## γ-lead tetragermanate
r²SCAN results
C$_{11}$: 174 GPa
C$_{12}$: 75.1 GPa
C$_{13}$: 90.0 GPa
C$_{22}$: 183 GPa
C$_{23}$: 82.3 GPa
C$_{33}$: 236 GPa

## monoclinic BIT, oxygen-site chlorine, site at 0.22 0.3 0.19, multiplicity 2, Wyckoff letter a
r2SCAN with HSE06 band edges results
remark: further charges may be stable
unpaired electron count at charge +1: 0.00
unpaired electron count at charge 0: 1

## ScSbSe3 (R3m)
HSE06+SOC results
intrinsic S at 900 K: 126 μV/K

## Be1 Cu2 Ge1 S4 (#121)
r²SCAN results
high-frequency relative permittivity: 7.87
ionic part of the relative permittivity: 2.11
refractive index n: 2.81
refractive index anisotropy (Δn): 0.157
normal-incidence reflectance below the band gap: 0.225
high-frequency polarizability α$_{∞}$: 22.8 Å³ per formula unit

## La4GaSbO (Cmcm)
r2SCAN+rVV10 results
magnitude of C$_{Q}$(Sb): 75.6 MHz
highest ν$_{NQR}$(Sb): 22.6 MHz
V$_{zz}$ at the O nucleus: 0.22 ×10²¹ V/m²
η of the EFG at O: 0.30
magnitude of C$_{Q}$(O): 0.134 MHz
highest ν$_{NQR}$(O): 0.039 MHz

## Sr$_{2}$MgWO$_{6}$ (strontium magnesium tungstate) (#87)
r²SCAN results
mean atomic volume: 12.4 Å³/atom

## Ge6 Se3 Sn1 Te4 (#160), (0001) in-plane biaxial strain of +0.75%
rev-vdW-DF2 results
remark: doubtful
m$_{e}$*: 0.36 m0

## RuW3Ni2Ag2Al8 (Fmmm)
r2SCAN+rVV10 results
density of states within about 0.4 eV of the Fermi energy: 0.416 states/eV per atom

## La1 Ru1 Sr1 Y2 (#123)
r²SCAN results
real dielectric function ε$_{1}$(633 nm): -0.73
imaginary part of the dielectric function at 633 nm: 13

## Ge2 Mn1 (#123), spins antiparallel between neighbouring (110) planes
r²SCAN results
density of states within about 0.4 eV of the Fermi energy: 0.545 states/eV per atom
highest spin moment of any atom: 2.854 μ_B
energy relative to the FM-initialized state: -50.70 meV per Mn atom

## K4AsH (C2/c)
r2SCAN+rVV10 results
m$_{e}$*: 0.70 m0

## Eu1 O4 Sc2 (#227)
r²SCAN results
V$_{zz}$ at the Eu nucleus: 0.00 ×10²¹ V/m²
V$_{zz}$ at the Sc nucleus: -4.03 ×10²¹ V/m²
η of the EFG at Sc: 0.00
magnitude of C$_{Q}$(Sc): 21.5 MHz
highest ν$_{NQR}$(Sc): 4.60 MHz
V$_{zz}$ at the O nucleus: -2.49 ×10²¹ V/m²

## F1 In1 O3 Te1 (#14), conduction electrons
r2SCAN+SOC results
thermopower at 900 K for a doping level of 1e+18 cm⁻³: -726 μV/K
thermopower at 900 K for a doping level of 1e+19 cm⁻³: -528 μV/K
thermopower at 900 K for a doping level of 1e+20 cm⁻³: -331 μV/K
thermopower at 900 K for a doping level of 1e+21 cm⁻³: -141 μV/K

## Pt4 Si3 Zn1 (#6)
r²SCAN results
calculated SOC-corrected band gap: 0.00 eV

## C$_{20}$H$_{12}$ClFO$_{2}$S (#2)
r2SCAN+rVV10 results
V$_{zz}$ at the S nucleus: -19.7 ×10²¹ V/m²
η of the EFG at S: 0.19
magnitude of C$_{Q}$(S): 33.0 MHz
highest ν$_{NQR}$(S): 16.6 MHz
V$_{zz}$ at the Cl nucleus: 34.9 ×10²¹ V/m²
η of the EFG at Cl: 0.09

## Al4 Cu1 Ir3 (#10)
rSCAN results
remark: doubtful: it includes the strain energy of another functional's geometry
ΔH$_{f}$: -0.76 eV atom⁻¹